DFT (r2SCAN) predicts that Pd₃NbMg₂ (#123) has an electronic DOS in a window of about ±0.4 eV centered on the Fermi energy of 0.425 states/eV per atom.
DFT (r2SCAN) gives PtCo₂Sc (#69) (remark: the magnetic order is undecided) a magnetic moment of 0.9 Bohr magnetons per atom.